Calculated properties

We ran DFT (PBEsol) on Bi₂InAuPt₃Te (P3m1) and found that its unit cell volume (Z = 1) is 177.8 Å³.

When lead(II) selenide (R3m) is calculated with DFT (PBEsol), the unit cell volume (hexagonal axes) is 614.6 Å³ and the number of formula units Z is 9.

We ran DFT (PBE) on Al3As3N8 (Pm) and found that its cell volume V (14 atoms) is 169.3 Å³.

When Zn₂Cd₂STe₃ (R3m) is calculated with hybrid DFT (HSE06), the volume of the unit cell (hexagonal axes) is 713.1 Å³, the number of formula units Z is 3 and the volume per atom is 29.71 Å³.

We ran DFT (r2SCAN) on NbCo₂CsS₆ (C2) and found that its unit cell volume is 485.2 Å³ and its number of atoms in the cell is 20.

We ran MS2 on Zn₂MoO₇Te (P2₁) and found that its volume of the conventional unit cell (22 atoms) is 310.9 Å³ and its volume per atom is 14.13 Å³.

When Sc3HfV6Si6 (Amm2) is calculated with DFT (PBE), the unit-cell volume (32 atoms) is 488.0 Å³.

When ZnIr2Te4 (Fd-3m) is calculated with r2SCAN+rVV10, the unit cell volume (56 atoms) is 1402 Å³.

We ran r2SCAN+rVV10 on Ba2MgBr6 (P-62m) and found that its cell volume V (9 atoms) is 265.0 Å³.

We ran PET-OMAD-S (machine-learned potential) on InSbAlAs₃ (Imm2) and found that its conventional cell volume is 336.3 Å³, its number of formula units Z is 2 and its volume per atom is 28.03 Å³.

When Ba5La3Sb6 (P21) is calculated with r2SCAN+rVV10, the unit cell volume is 1039 Å³ and the number of formula units Z is 2.

When Cs2H2STe (Pm) is calculated with DFT (r2SCAN), the conventional cell volume is 218.3 Å³, the number of formula units Z is 1 and the volume per atom is 36.38 Å³.

We ran DFT (r2SCAN) on Ir₂Os₄Hf₂B (P4/mmm) and found that its cell volume (18 atoms) is 261.0 Å³.

When Ca3SnI2 (P3112) is calculated with r2SCAN+rVV10, the cell volume is 619.4 Å³ and the number of formula units Z is 3.

When Zn₂HgMg₂Se₅ (I-4m2) is calculated with r2SCAN+rVV10, the volume of the conventional unit cell is 502.0 Å³, the number of formula units Z is 2 and the volume per atom is 25.10 Å³.

We ran GFN1-xTB (tight binding) on Si3SnGe2 (Cm) and found that its cell volume is 578.6 Å³ and its number of atoms in the cell is 24.